Computed values

Crystal, Space group, Method, Remark, Result
O2 Si1, "I-4, No. 82", PBE, -, unit-cell volume 395.0 Å³; number of atoms in the cell 24
Au2 Li1 Sb1, "P4/mmm, No. 123", r²SCAN, -, unit-cell volume 75.09 Å³; number of atoms in the cell 4; volume per atom 18.77 Å³
S1 Se1 Sn1, "I4_1md, No. 109", PET-OMat-S (machine-learned potential), -, unit-cell volume (24 atoms) 625.0 Å³; volume per atom 26.04 Å³
Pb3Sn2SeTe4, Cm, PBEsol, doubtful: it relaxed to a cell whose proportions differ from the given one's by over 8%, unit-cell volume (20 atoms) 628.9 Å³
C2 Zr3, "R-3c, No. 167", r2SCAN+SOC, -, unit-cell volume (hexagonal axes) 464.5 Å³; number of formula units Z 6
BaSiN2, Cmce, PBE, -, unit-cell volume 506.2 Å³; number of formula units Z 8
Al1 Ga2 In3 N6, "P1, No. 1", GFN1-xTB (tight binding), -, unit-cell volume 177.3 Å³; number of formula units Z 1; volume per atom 14.78 Å³
In1 Ir1 Rh1 Ti1, "I-4m2, No. 119", PET-OMat-S (machine-learned potential), -, unit-cell volume (8 atoms) 127.5 Å³
ZnAs2, I4122, r2SCAN+rVV10, -, unit-cell volume 252.8 Å³; number of atoms in the cell 12; volume per atom 21.07 Å³
Cr11 Nb1 Si24, "F222, No. 22", r2SCANh, -, unit-cell volume (144 atoms) 1688 Å³
Ag1 Ga1 Mg1 Se3, "Cm, No. 8", PET-OMat-S+D3(BJ) (machine-learned potential), -, unit-cell volume (12 atoms) 301.7 Å³
Po1 Sn5 Te4, "R3m, No. 160", r2SCAN+rVV10, -, unit-cell volume (hexagonal axes) 970.8 Å³; number of atoms in the cell 30
Al8 As8 Ga1 In1 Sb2, "C2, No. 5", PBEsol, -, unit-cell volume 981.2 Å³; number of formula units Z 2
2H-WTe2, -, rev-vdW-DF2, -, unit-cell volume (Z = 2) 152.9 Å³
SbSiSe3, R-3, r2SCAN+rVV10, -, unit-cell volume (hexagonal axes) 792.3 Å³; number of atoms in the cell 30
MgLi4P2, Cmmm, LDA, -, unit-cell volume 220.6 Å³; number of formula units Z 2; volume per atom 15.76 Å³
Ba1 Os6 Sb2 Sc8 Sr1, "P4mm, No. 99", r²SCAN, -, unit-cell volume (18 atoms) 389.9 Å³; volume per atom 21.66 Å³
Au8 In2 Pb1 Sb4 Sn1, "Cmmm, No. 65", r²SCAN, -, unit-cell volume (32 atoms) 748.4 Å³
C16H16N2OS, P-1, r2SCAN+rVV10, -, unit-cell volume (72 atoms) 679.0 Å³
ordered Si0.3125Ge0.6875, "Pm, No. 6", r2SCAN+rVV10, -, unit-cell volume (16 atoms) 348.7 Å³
As3 Cd4 Rb1, "R-3m, No. 166", r2SCAN+rVV10, -, unit-cell volume (hexagonal axes) 641.3 Å³; number of formula units Z 3; volume per atom 26.72 Å³
C4 Ti1 V3, "Cmmm, No. 65", MACE-MPA-0 (machine-learned potential), -, unit-cell volume (Z = 2) 147.5 Å³
Rb2BiSbO4, C2, LDA, -, unit-cell volume (Z = 2) 313.1 Å³
Cr2 S4 Sc1, "Imma, No. 74", r²SCAN, -, unit-cell volume (28 atoms) 519.1 Å³; volume per atom 18.54 Å³